GaRbH2AsO4F3 in C2/c, no. 15 by DFT (r2SCAN) (remark: without LO-TO splitting) -> top optical phonon 3224 cm⁻¹
PrSiP3 in Pna21, no. 33 by DFT (r2SCAN) -> elastic constant (C44) 37.3 GPa, elastic constant (C55) 39.3 GPa, elastic constant (C66) 36.2 GPa
scandium zirconium nitride (Sc2ZrN) in Immm, no. 71 by DFT (r2SCAN) -> permittivity at 633 nm (ε1) -0.25, permittivity at 633 nm (ε2) 16
gadolinium aluminum oxide (Gd3AlO6) in Cmc21, no. 36 by DFT (r2SCAN) -> rms displacement along one axis at 0 K (Gd) 0.030 Å, rms displacement along one axis at 0 K (Al) 0.043 Å, rms displacement along one axis at 0 K (O) 0.055 Å
A15 trimolybdenum silicide in Pm-3n, no. 223 by BEEF-vdW -> bulk modulus 247 GPa
Zr4Ga3 in P6/mmm by DFT (r2SCAN) -> interband ε2 (3 eV) 17, interband ε2 (5 eV) 12
lanthanum palladium germanide (La2PdGe3) in Imm2, no. 44 by DFT (r2SCAN) -> mean Bader basin volume (La) 22.9 Å³, mean Bader basin volume (Pd) 23.6 Å³, mean Bader basin volume (Ge) 23.3 Å³
strontium aluminum telluride (SrAl2Te4) in P4/nbm, no. 125, temp. 600 K by r2SCAN+rVV10 -> median speed (heat carriers along the best direction) 1.5 km/s, median lifetime (heat carriers along the best direction) 5.9 ps